{"formula": "Pb3SnO6", "sg": "R-3", "case": "at 3 GPa", "xc": "HSE06", "computed band gap [eV]": 1.88}
{"formula": "chalcopyrite CdSiSb2", "xc": "r2SCAN+rVV10", "energy spacing of the two uppermost valence bands [eV]": 0.15}
{"formula": "La3RhAl3Sn2", "sg": "P-62m", "xc": "PBEsol+SOC", "electronic density of states near the Fermi level (within about 0.2 eV) [states/eV per atom]": 0.422}
{"formula": "C11H9ClN4O4", "sg": "P-1", "xc": "r2SCAN+rVV10", "energy above the convex hull [meV/atom]": 339, "E_coh per atom [eV atom⁻¹]": 4.97, "mass per unit volume [g/cm^3]": 1.69}
{"formula": "V2O5", "sg": "C2/m", "lab value": "V2O5 (Pmmn): bulk modulus = 50 GPa", "xc": "r2SCAN+rVV10", "bulk modulus K [GPa]": 78}
{"formula": "Ti2NbAu", "sg": "Fm-3m", "xc": "HSE06", "lowest zone-center optical phonon frequency (negative if imaginary) [cm^-1]": 161.3}
{"formula": "HfZrTiN2", "sg": "Cm", "xc": "PBEsol+DMFT", "maximum dynamically screened moment of a d shell in the paramagnetic state [Bohr magnetons]": 0.089, "instantaneous d-shell moment (maximum over sites) [Bohr magnetons]": 1.498, "quasiparticle mass enhancement 1/Z": 1.073}
{"formula": "Sr5InAl5", "sg": "P-6m2", "xc": "r2SCAN", "ρλ product along the least favorable axis [×10⁻¹⁶ Ω m²]": 33.5}
{"formula": "TiIr4Zn2Ge", "sg": "P4/mmm", "xc": "r2SCAN", "real part of the dielectric function at 633 nm": 15, "dielectric loss factor ε″ at 633 nm wavelength": 17}
{"formula": "Na3RhH6", "sg": "Pnma", "xc": "HSE06", "computed minimum direct band gap [eV]": 4.59, "computed band gap in the presence of spin-orbit coupling [eV]": 4.30, "computed direct band gap with SOC [eV]": 4.50}
{"formula": "Sc4Sb2AsTe", "sg": "P2/m", "xc": "r2SCAN", "dNN(Sc–As) [Å]": 2.79, "dNN(Sc–Sb) [Å]": 2.86, "dNN(Sc–Te) [Å]": 2.92}
{"formula": "GaBiCl6", "sg": "P312", "xc": "MN12-SX", "computed band gap [eV]": 4.52}
{"formula": "CsTlCu2I4", "sg": "I222", "xc": "r2SCAN+rVV10", "energy above the convex hull [meV/atom]": 100, "E_coh per atom [eV atom⁻¹]": 2.79, "mass per unit volume [g/cm^3]": 5.18, "formation energy with SOC [eV atom⁻¹]": -0.603}
{"formula": "LaY2Mg3Ir3", "sg": "Amm2", "xc": "r2SCAN", "formation enthalpy [eV atom⁻¹]": -0.68}
{"formula": "Ag3PdF7", "sg": "Cm", "xc": "r2SCAN + SOC", "energy separation of the spin-split valence bands [meV]": 7, "spin splitting of the conduction band [meV]": 0.00, "spin-splitting coefficient α for conduction electrons [eV Å]": 0.06}
{"formula": "ZrFeP", "sg": "Pnma", "xc": "r2SCAN", "Drude plasma frequency [eV]": 1.97, "RMS Fermi velocity [×10⁵ m/s]": 2.33, "ρ0 × λ [×10⁻¹⁶ Ω m²]": 32.0, "lowest Drude plasma frequency [eV]": 1.78, "largest principal value of ωp [eV]": 2.06, "resistivity × MFP along the best axis [×10⁻¹⁶ Ω m²]": 29.5}
{"formula": "PdP2", "sg": "C2/c", "lab value": "band gap = 0.65 eV", "xc": "r2SCAN", "computed band gap [eV]": 0.56}
{"formula": "gupeiite (Fe3Si)", "case": "(111) surface", "xc": "r2SCAN", "γ_surf [J/m²]": 2.38}
{"formula": "K3La3PuO8", "sg": "R-3m", "xc": "r2SCAN", "formation enthalpy [eV atom⁻¹]": -2.98}
{"formula": "C9H8N2O6", "sg": "P-1", "xc": "r2SCAN+rVV10", "bulk-to-shear modulus ratio": 2.06, "longitudinal wave speed cL [km s⁻¹]": 4.03, "shear sound velocity [km s⁻¹]": 2.19, "mean sound velocity vm [km s⁻¹]": 2.44, "θD [K]": 345, "minimum lattice thermal conductivity [W m-1 K-1]": 1.1}
{"formula": "Sr2Pd4ZnSn3", "sg": "P-4m2", "xc": "r2SCAN", "Drude plasma frequency [eV]": 4.53, "RMS Fermi velocity [×10⁵ m/s]": 5.99, "ρ0 × λ [×10⁻¹⁶ Ω m²]": 15.3, "lowest Drude plasma frequency [eV]": 3.56, "largest principal value of ωp [eV]": 4.94, "resistivity × MFP along the best axis [×10⁻¹⁶ Ω m²]": 12.5}
{"formula": "TaAl", "sg": "Cmmm", "lab value": "TaAl (phase not stated): formation enthalpy = -19.2 kcal/mol (298 K)", "xc": "r2SCAN", "formation enthalpy [eV atom⁻¹]": -0.28}
{"formula": "Mn2FeGe", "sg": "P4/mmm", "xc": "r2SCAN", "elastic stiffness constant C11 [GPa]": 161, "elastic stiffness constant C12 [GPa]": 73.1, "elastic stiffness constant C13 [GPa]": 90.2, "elastic stiffness constant C33 [GPa]": 142, "elastic stiffness constant C44 [GPa]": 98.0, "elastic stiffness constant C66 [GPa]": 73.2}
{"formula": "BaVRuO6", "sg": "P312", "xc": "PBEsol", "remark": "not the ground state; without LO-TO splitting", "highest Γ-point phonon frequency [cm^-1]": 670}